Simulation summary

Hg2NpO4 (P-1), at 300 K by r²SCAN+rVV10 -> intragrain lattice thermal conductivity along a for a grain size of 100 nm 4.0 W m-1 K-1, phonon thermal conductivity in the b direction inside one 100 nm grain 1.5 W m-1 K-1, lattice thermal conductivity κL of an individual 100 nm crystallite along the c axis 2.4 W m-1 K-1
TeSeO4 (Cc), S_O, site 4a at 0.5 0.25 0.82 by r²SCAN with HSE06 band edges (remark: further charges may be stable) -> zero-phonon line energy E_ZPL for capture of a hole by the defect with charge -2 2.49 eV, Franck–Condon shift for hole capture at charge -2 0.92 eV, mean energy of the phonons coupled to hole capture by a centre of charge -2 46 meV, lower bound on the electron–phonon coupling strength (Huang–Rhys S) for hole capture at defect charge -2 20.2, classical barrier ΔEb for non-radiative hole capture in the -2 charge state 0.67 eV, emission peak energy for radiative hole capture in charge state -2 1.57 eV
NaAg2MnCl6 (P1) by r²SCAN+U -> net spin moment 0.40 μB/atom
Au3SiTe4 (I-42m) by PET-OMat-S (machine-learned potential) -> volume 30.4 Å³ per atom